First-principles data

| Crystal | Space group | Method | Remark | Result |
|---|---|---|---|---|
| BaPd$_2$Ga | P6$_3$/mmc, hexagonal | MACE-MPA-0 (machine-learned potential) | - | unit-cell volume 195.0 Å³; number of atoms in the cell 8 |
| Ag$_4$In$_3$Sn$_3$ | P3m1, trigonal | PET-OMat-S (machine-learned potential) | - | unit cell volume 248.7 Å³; number of formula units Z 1 |
| TcIr2 | I4/mmm | r2SCAN | - | unit cell volume (Z = 2) 84.90 Å³ |
| LiCo$_2$F$_5$ | I4$_1$/amd, tetragonal | r²SCAN+U | - | volume of the conventional unit cell (32 atoms) 415.7 Å³; volume per atom 12.99 Å³ |
| maricite-type NaMnPO$_4$ | - | PBEsol | not the ground state | cell volume 329.9 Å³; number of atoms in the cell 28; volume per atom 11.78 Å³ |
| C$_{12}$H$_8$I$_4$N$_2$O$_2$Ru | P$\bar{1}$, triclinic | r²SCAN+rVV10 | - | conventional cell volume 918.7 Å³; number of atoms in the cell 58 |
| CaTiH$_6$ | R$\bar{3}$, rhombohedral | PBEsol | - | unit-cell volume (hexagonal axes) 243.0 Å³; number of formula units Z 3 |
| MgPb | C2/m, monoclinic | EAM (force field) | - | volume of the conventional unit cell (8 atoms) 206.9 Å³ |
| Sc$_2$Se$_2$Te | R$\bar{3}$m, rhombohedral | r²SCAN+rVV10 | - | conventional cell volume (hexagonal axes, 15 atoms) 395.2 Å³ |
| LaPt$_5$ | P6/mmm, hexagonal | LDA | - | unit-cell volume (6 atoms) 108.1 Å³ |
| defect chalcopyrite CdGa$_2$Te$_4$ | I$\bar{4}$, tetragonal | r2SCAN | - | unit cell volume 459.5 Å³; number of atoms in the cell 14; volume per atom 32.82 Å³ |
| TaW$_3$N | P4/nmm, tetragonal | r2SCAN | - | unit-cell volume (10 atoms) 138.2 Å³; volume per atom 13.82 Å³ |
| Cr$_2$Fe$_5$Ni | I4/mmm, tetragonal | r2SCAN | doubtful | cell volume V 188.5 Å³; number of formula units Z 2 |
| rock-salt NaBr | Fm-3m | r²SCAN+D4 | - | conventional cell volume 207.9 Å³; number of atoms in the cell 8 |
| CdSiAsP | I2$_1$2$_1$2$_1$, orthorhombic | HSE06 | - | unit-cell volume 361.0 Å³; number of formula units Z 4 |
| VSe | P63/mmc | PBEsol | not the ground state | volume of the unit cell 66.57 Å³; number of atoms in the cell 4 |
| Mn$_8$Co$_3$Ni$_5$ | Pm$\bar{3}$m, cubic | r2SCAN | - | volume of the unit cell 193.4 Å³; number of formula units Z 1 |
| IrAs3 | Im-3 | r²SCAN, at 300 K with vibrations | - | volume of the conventional unit cell 621.4 Å³; number of atoms in the cell 32 |
| Cs₃CeF₆ | Fm3̄m | r2SCAN | - | cell volume V (Z = 4) 1052 Å³; volume per atom 26.30 Å³ |
| LiMnPO$_4$ | I2$_1$2$_1$2$_1$, orthorhombic | r²SCAN+U | - | unit cell volume 318.6 Å³; number of atoms in the cell 28 |
| YScCu$_2$Te$_4$ | P2/m, monoclinic | N12 | - | volume of the unit cell 207.3 Å³; number of atoms in the cell 8 |
| Ag$_7$NbS$_6$ | P1, triclinic | r2SCAN | - | unit cell volume 297.2 Å³; number of formula units Z 1 |
| Ba$_3$Cd$_3$SbAs$_2$H$_3$ | R3, rhombohedral | PBEsol+D3(BJ) | - | unit cell volume (hexagonal axes) 787.1 Å³; number of formula units Z 3 |
| Fr$_2$CaH$_4$ | I4/mmm, tetragonal | r²SCAN+SOC | - | cell volume V 338.3 Å³; number of formula units Z 2 |
| LaSc$_3$Si$_3$ | Pnma, orthorhombic | r2SCAN | - | cell volume (Z = 8) 1183 Å³ |
| Fe$_8$Pt$_6$CoPd | P$\bar{1}$, triclinic | EAM (force field) | - | conventional cell volume 202.3 Å³; number of formula units Z 1 |
| NbGe$_2$ | I4/mmm, tetragonal | SevenNet-l3i5 (machine-learned potential) | - | unit-cell volume (Z = 2) 100.2 Å³; volume per atom 16.69 Å³ |
| VAu | P4/mmm, tetragonal | r2SCAN | - | cell volume V 30.42 Å³; number of atoms in the cell 2 |
| SnGe$_3$ | P$\bar{4}$m2, tetragonal | LAK | - | volume of the conventional unit cell 109.8 Å³; number of formula units Z 1 |
| GeBiSbS$_4$ | R3m, rhombohedral | LDA | - | cell volume (hexagonal axes) 466.2 Å³; number of atoms in the cell 21; volume per atom 22.20 Å³ |
| BaAg₂RuF₈ | P2/m | r2SCAN | - | unit cell volume (12 atoms) 188.6 Å³; volume per atom 15.72 Å³ |
| ReSSe | P6$_3$mc, hexagonal | optB88-vdW | - | volume of the conventional unit cell 116.1 Å³; number of atoms in the cell 6; volume per atom 19.35 Å³ |